Within r²SCAN, Tm6ReO12 (R-3) is found to have a Tm RMS displacement per axis at 298 K of 0.067 angstrom, a Re RMS displacement per axis at 298 K of 0.055 angstrom and an O RMS displacement per axis at 298 K of 0.081 angstrom.